First-principles data

r2SCAN with HSE06 band edges gives the H_i defect in cuspidine-type Pr4Ga2O9 (under the most favorable growth conditions for the defect) a formation energy for E_F in the middle of the band gap of 0.17 eV.

r²SCAN gives V3TcB4 (Imm2, orthorhombic) a net spin moment of 0.0 μB/atom.